intermetallic Pt2PdAu3 [P-3m1]; EAM (force field); Debye temperature from elastic wave velocities 185.7 K
intermetallic BaZn2 [Imma]; DFT-PBEsol; Debye temperature from elastic wave velocities 147.2 K
Ga2Li2S3Te [C2]; DFT (r2SCAN); Debye temperature from elastic wave velocities 288.6 K
Ge3Se8Sn [C2]; DFT (r2SCAN); Debye temperature from elastic wave velocities 169.6 K
titanium gallium carbide (Ti2GaC) [R3m]; DFT-PBEsol; Debye temperature from elastic wave velocities 622.4 K
AuAsS [Pnma]; DFT-PBEsol; Debye temperature from elastic wave velocities 132.7 K
Ba6GeO2Sn [Fm-3m]; AM05; Debye temperature from elastic wave velocities 228.8 K
As6BIn5 [Pm]; PET-OMAD-S (machine-learned potential); Debye temperature from elastic wave velocities 240.7 K
indium gallium phosphide (InGaP2) [P3m1], 3/3 superlattice; DFT (r2SCAN); Debye temperature from elastic wave velocities 357.4 K
Pt2S2SeSn [C2/m]; DFT-PBEsol; Debye temperature from elastic wave velocities 186.9 K
ScAlO3 [R3c]; DFT-PBEsol; Debye temperature from elastic wave velocities 780.4 K
Fe2Ga8AlIn [I4/m]; PET-OMat-S (machine-learned potential); Debye temperature from elastic wave velocities 293.3 K